Simulation summary

| crystal | symmetry | method | result |
|---|---|---|---|
| Zn2Au2Ba | I4/mmm | DFT-r2SCAN | volume 22.9 Å³/atom |
| ZnRhZrSc | P4mm | DFT-r2SCAN | unscreened plasma energy of free electrons 3.82 eV; least unscreened plasma energy over polarisations 3.11 eV; lowest plasmon 13.04 eV; plasmonic quality −ε1/ε2 at 633 nm 0.08; sunlight absorbed by an opaque piece 44 %; daylight through a 10 nm film 25 % |